DFT results

a-La0.95Sc0.05O1.11N0.26 was studied in r2SCAN+rVV10 (remark: a learned potential made the glass), where its S_vib(300 K) equals 3.31 k_B per atom and its ZPE equals 46.8 meV per atom.
a-Ta2O5-TeO2 (molar ratio 26.6:73.4) was studied in r2SCAN+rVV10 (remark: a learned potential made the glass), where its S_vib(300 K) equals 2.71 k_B per atom and its ZPE equals 66.2 meV per atom.
a-Si0.89Zr0.11O0.35N1.1 was studied in r2SCAN+rVV10 (remark: a learned potential made the glass), where its S_vib(300 K) equals 1.37 k_B per atom and its ZPE equals 106 meV per atom.
a-Se59Ge23Sb18 was studied in r2SCAN+rVV10 (remark: a learned potential made the glass), where its S_vib(300 K) equals 5.06 k_B per atom and its ZPE equals 25.1 meV per atom.
a-Zn0.64In0.36O1.18 was studied in r2SCAN+rVV10 (remark: a learned potential made the glass), where its S_vib(300 K) equals 2.83 k_B per atom and its ZPE equals 57.8 meV per atom.
amorphous Si30Ga26Zn25W19 oxide was studied in r2SCAN+rVV10 (remark: a learned potential made the glass), where its S_vib(300 K) equals 2.31 k_B per atom and its ZPE equals 80.8 meV per atom.
amorphous Si95Zr5 oxynitride with 40% N was studied in r2SCAN+rVV10 (remark: a learned potential made the glass; the cells have voids), where its S_vib(300 K) equals 1.49 k_B per atom and its ZPE equals 106 meV per atom.
Within r2SCAN+rVV10, amorphous Si57Ca22Al21 oxynitride with 21% N (remark: a learned potential made the glass) is found to have a S_vib(300 K) of 1.76 k_B per atom and a ZPE of 94.9 meV per atom.